Calculated properties

Within HSE06 hybrid DFT, Si₀.₅La₀.₄Y₀.₁O₁.₂₅N₀.₃₃ glass (remark: a learned potential made the glass) is found to have a computed band gap (tail states included) of 4.756 eV.
Ta₂O₅–SiO₂–Al₂O₃–Sc₂O₃ glass (35.5 mol% Ta₂O₅, 38.7 mol% SiO₂, 15.3 mol% Al₂O₃, 10.5 mol% Sc₂O₃) was studied in HSE06 hybrid DFT (remark: a learned potential made the glass), where its computed band gap (tail states included) equals 4.968 eV.